DFT results

LaRh2Pt3 in Cmmm
functional: BEEF-vdW
cell volume V (Z = 2): 225.4 Å³
volume per atom: 18.78 Å³

InCd2KTe3Se in Cm
functional: GGA-PBEsol
unit cell volume: 541.1 Å³
number of formula units Z: 2

vanadium tungsten molybdenum sulfide (V2WMoS8) in P-6m2
functional: rev-vdW-DF2
volume of the unit cell: 209.7 Å³
number of formula units Z: 1

tantalum dioxide in I41/a
functional: r²SCAN
conventional cell volume (Z = 32): 1124 Å³

Ta5SeS in P4/nmm
functional: r2SCAN+D4
unit cell volume: 251.6 Å³
number of formula units Z: 2

V-Ir-Co compound V6IrCo in I4/mmm
functional: PET-OMat-S (machine-learned potential)
unit cell volume: 210.5 Å³
number of atoms in the cell: 16

titanium vanadium nitride (Ti7VN8) in Fm-3m
functional: r2SCAN+rVV10
cell volume (Z = 4): 600.3 Å³
volume per atom: 9.380 Å³

Mg2ZrS3O in Cm
functional: HSE
conventional cell volume: 298.6 Å³
number of formula units Z: 2